According to r2SCAN+rVV10, Be1 Mg5 N6 Sr3 (Cmc2₁, orthorhombic) has a ΔHf of -0.90 eV per atom.

According to PBE, Au1 Ca2 N1 (Fm-3m, cubic) has a ΔHf of -0.26 eV per atom.

At the PBE level, Ta2Ir2B5 (P-6m2) (no spin) shows a ΔHf of -0.44 eV per atom.

According to r²SCAN, Li3 Pb1 Pd4 (Cmmm, orthorhombic) has a ΔHf of -0.43 eV per atom.